Computed values

formula & space group & case & theory & remark & result \\
\hline
ZnSc$_2$Se$_4$ & Fd-3m & p-type transport & HSE06 + spin-orbit coupling & - & highest power factor over relaxation time (300 K) 5.6 ×10¹⁰ W/(m K² s); highest power factor over relaxation time (600 K) 15 ×10¹⁰ W/(m K² s); highest power factor over relaxation time (900 K) 28 ×10¹⁰ W/(m K² s) \\
YSc2AlS6 & R3 & - & r²SCAN & - & rms displacement along one axis at 0 K (Y) 0.041 Å; rms displacement along one axis at 0 K (Sc) 0.047 Å; rms displacement along one axis at 0 K (Al) 0.055 Å; rms displacement along one axis at 0 K (S) 0.052 Å \\
LiSnI$_3$ & Cmc2$_1$ & - & r2SCAN+rVV10 & elastically unstable & elastic constant (C44) -0.7 GPa; elastic constant (C55) 5.2 GPa; elastic constant (C66) 2.3 GPa \\
NbCo$_4$Ga & F-43m & - & r²SCAN & - & electrons per atom (filled shells, Nb 4d) 4.4; band centre from the Fermi level (filled shells, Nb 4d) -3.01 eV; electrons per atom (filled shells, Co 3d) 7.8; band centre from the Fermi level (filled shells, Co 3d) -2.88 eV; electrons per atom (filled shells, Ga 4s) 1.2; band centre from the Fermi level (filled shells, Ga 4s) -7.78 eV \\
Co$_2$Rh$_3$Ir$_3$ & Immm & - & r²SCAN & - & magnetisation 0.52 T; spin polarisation at Fermi level -18 % \\
CoRh$_3$ & Pm-3m & - & GGA-PBEsol & - & electron phonon coupling lambda (carriers by spin, minority) 0.45; transport electron phonon coupling (carriers by spin, minority) 0.49 \\
Cs$_2$PdClF$_3$ & Amm2 & - & r²SCAN & - & quadrupole coupling size (Cl) 37.3 MHz; highest NQR line (Cl) 18.7 MHz \\
cubic Ar(100) with a tetragonal CsAuCl$_3$(001) overlayer & - & - & r2SCAN+rVV10 with HSE06 band edges & - & valence offset (film less substrate) 5.82 eV; conduction offset (film less substrate) -3.76 eV \\
BaAgAu2Ga2 & P-3m1 & - & r²SCAN & - & field gradient Vzz (Ga) 4.44 ×10²¹ V/m²; field gradient's asymmetry (Ga) 0.00; quadrupole coupling size (Ga) 18.4 MHz; highest NQR line (Ga) 9.18 MHz \\
yttrium aluminium monoclinic (Y$_4$Al$_2$O$_9$) & P2$_1$/c & $\mathrm{V_{O}}$, lattice site 4e (0.32, 0.72, 0.38), growth environment where the defect forms most readily & r2SCAN with HSE06 band edges & further charges may be stable & formation energy with Fermi level at valence band top (charge +2) -7.18 eV; formation energy with Fermi level at valence band top (charge +1) -2.98 eV; formation energy with Fermi level at valence band top (charge 0) 0.51 eV \\
HfRuAl3 & Pm-3m & - & r²SCAN & - & quadrupole coupling size (Ru) 31.1 MHz; highest NQR line (Ru) 9.32 MHz \\
C$_{22}$H$_{24}$CuN$_{14}$O$_6$ & P-1 & - & r2SCAN+rVV10 & - & nearest neighbours (O–H) 0.97 Å; nearest neighbours (C–H) 1.08 Å; nearest neighbours (C–O) 1.25 Å; nearest neighbours (C–N) 1.31 Å; nearest neighbours (Cu–O) 1.96 Å \\
CaNb$_2$Ga$_4$ & I4/mmm & - & r²SCAN & - & field gradient Vzz (Ca) 2.64 ×10²¹ V/m²; field gradient's asymmetry (Ca) 0.00; quadrupole coupling size (Ca) 2.60 MHz; highest NQR line (Ca) 0.558 MHz; field gradient Vzz (Nb) -9.75 ×10²¹ V/m²; field gradient's asymmetry (Nb) 0.00 \\
Mg$_2$CdZn$_3$Te$_6$ & P1 & $\mathrm{V_{Zn}}^{×}$ (site 2 of 3), 24 atoms/cell & GGA-PBEsol & doubtful & net spin moment of the cell 0.449 μB; largest spin moment on one atom 0.078 μB \\
Zr$_3$Pd$_3$Sb$_4$ & I-43d & - & r²SCAN & - & mean Bader charge (Zr) 1.67 e; mean Bader charge (Pd) -1.12 e; mean Bader charge (Sb) -0.41 e \\
LaInAl$_3$ & Imma & - & r²SCAN & - & bulk modulus 67 GPa \\